Computed values

1. La16ReO16Se3S8 (Cm): r2SCAN largest site-resolved magnetic moment 1.52 μB, μ_0M_s 0.00 T, energy of the lowest non-ferromagnetic order relative to the ferromagnetic state -3 meV per magnetic atom
2. monoclinic Hf$_{7}$MnSr$_{8}$N$_{16}$ (#12): r2SCANh largest site-resolved magnetic moment 3.26 μB, μ_0M_s 0.00 T, energy of the lowest non-ferromagnetic order relative to the ferromagnetic state -4 meV per magnetic atom
3. Cu8Al4CrGeO14 (Cm): r2SCAN largest site-resolved magnetic moment 2.33 μB, μ_0M_s 0.00 T, energy of the lowest non-ferromagnetic order relative to the ferromagnetic state -48 meV per magnetic atom
4. tetragonal AuPd$_{2}$V (#139): r2SCAN largest site-resolved magnetic moment 2.01 μB, μ_0M_s 0.00 T, abs((N_↑ − N_↓)/(N_↑ + N_↓)) at E$_{F}$ 0.00 %, energy of the lowest non-ferromagnetic order relative to the ferromagnetic state -80 meV per magnetic atom
5. tetragonal Cu$_{25}$Ni$_{5}$Mn$_{6}$ (#123): r2SCAN largest site-resolved magnetic moment 3.79 μB, μ_0M_s 0.00 T, abs((N_↑ − N_↓)/(N_↑ + N_↓)) at E$_{F}$ 0.00 %, energy of the lowest non-ferromagnetic order relative to the ferromagnetic state -49 meV per magnetic atom
6. tetragonal Ta$_{8}$Al$_{8}$Nd$_{3}$Sr$_{13}$O$_{48}$ (#82): r2SCAN (remark: 4f moments left out) largest site-resolved magnetic moment 0.14 μB, μ_0M_s 0.03 T, abs((N_↑ − N_↓)/(N_↑ + N_↓)) at E$_{F}$ 47 %
7. Fe13Ge2 (P-1): PBEsol largest site-resolved magnetic moment 2.30 μB, μ_0M_s 1.90 T, abs((N_↑ − N_↓)/(N_↑ + N_↓)) at E$_{F}$ 10 %, energy of the lowest non-ferromagnetic order relative to the ferromagnetic state 34 meV per magnetic atom
8. tetragonal NbIn$_{3}$S$_{6}$ (#119): r2SCAN+rVV10 (remark: the magnetic order is undecided) largest site-resolved magnetic moment 0.28 μB, μ_0M_s 0.00 T, abs((N_↑ − N_↓)/(N_↑ + N_↓)) at E$_{F}$ 0.00 %, energy of the lowest non-ferromagnetic order relative to the ferromagnetic state -2 meV per magnetic atom